Calculated properties

According to PBE, CsZn4P3 (P4/mmm) has a magnetic moment of 0.00 μB/formula unit. According to r2SCAN, Sr2Co2O5 (#9) has a magnetic moment of 0.00 μB/formula unit. At the PBE level, C15 ZrCo2 shows a magnetic moment of 0.47 μB/formula unit. At the r2SCAN level, W9Ru2PtC8 (#187) shows a magnetic moment of 0.00 μB/formula unit. According to r2SCAN, Ti3Re2AuHg (#123) has a magnetic moment of 0.00 μB/formula unit. According to PBE, TiSi5C5Sn (#156) has a magnetic moment of 0.26 μB/formula unit. According to r2SCAN, YMn2GeC (#63) has a magnetic moment of 0.00 μB/formula unit. At the r2SCAN level, MnNi5Sb (#123) shows a magnetic moment of 5.50 μB/formula unit. According to r2SCAN, Th2Ru2SnC (#71) has a magnetic moment of 0.00 μB/formula unit. According to r²SCAN+D3(BJ), MgV2Br6 (#12) (remark: not the ground state) has a magnetic moment of 6.00 μB/formula unit. At the r2SCAN level, La6AuZn2 (#69) shows a magnetic moment of 3.3 μB/formula unit. According to r2SCAN, Si2BON3 (#31) has a magnetic moment of 0.00 μB/formula unit. At the r²SCAN+U+rVV10 level, Mn2WO7 (#158) shows a magnetic moment of 0.00 μB/formula unit. According to PBEsol+SOC, CoNi2Cu (#123) has a magnetic moment of 2.68 μB/formula unit. According to PBEsol+SOC, TiMnAu4 (C2/m) (remark: another spin order may be lower) has a magnetic moment of 4.33 μB/formula unit. At the revPBE level, spessartine (Mn3Al2Si3O12) (remark: in its own antiferromagnetic order) shows a magnetic moment of 0.00 μB/formula unit. At the r2SCAN level, Pt3Tl2Ga (#191) shows a magnetic moment of 0.00 μB/formula unit. At the r2SCAN level, TlTcCl4 (#12) shows a magnetic moment of 0.00 μB/formula unit. At the PBE level, CaCu5-type lanthanum pentanickel (#191) shows a magnetic moment of 1.22 μB/formula unit. According to r²SCAN+U, CuFeAsO6 (#15) has a magnetic moment of 0.00 μB/formula unit. According to r2SCAN, Nb4Co3Ni5 (#38) (remark: another spin order may be lower) has a magnetic moment of 3.87 μB/formula unit. According to r2SCAN, Zr4SeS7 (#156) has a magnetic moment of 0.00 μB/formula unit. At the r²SCAN+U level, Cu2Mn(AsO4)2 (#2) shows a magnetic moment of 0.00 μB/formula unit. According to r2SCAN, Rb2SiO3 (rubidium metasilicate) (#63) has a magnetic moment of 0.00 μB/formula unit.